* MgP2 (space group Pna21), temperature: 300: Boltzmann equation in the hybrid HSE06 average lattice thermal conductivity at 300 K from the Boltzmann transport equation (HSE06) 13.62 W/m·K, phonon thermal conductivity κph in the direction where it is lowest, from the Boltzmann equation with HSE06 at 300 K 11.70 W/m·K, lattice thermal conductivity anisotropy ratio κ_max/κ_min at 300 K (BTE, HSE06) 1.37, phonon ⟨Γ/ω⟩ at 300 K (HSE06, BTE) 0.88 %
* MgZr(BO3)2 (space group R-3), temperature: 300: Boltzmann equation in the hybrid HSE06 average lattice thermal conductivity at 300 K from the Boltzmann transport equation (HSE06) 8.72 W/m·K, phonon thermal conductivity κph in the direction where it is lowest, from the Boltzmann equation with HSE06 at 300 K 7.03 W/m·K, lattice thermal conductivity anisotropy ratio κ_max/κ_min at 300 K (BTE, HSE06) 1.36, phonon ⟨Γ/ω⟩ at 300 K (HSE06, BTE) 1.29 %, ratio of coherences' conductivity κC to total lattice thermal conductivity at 300 K (Boltzmann equation, HSE06) 3.45 %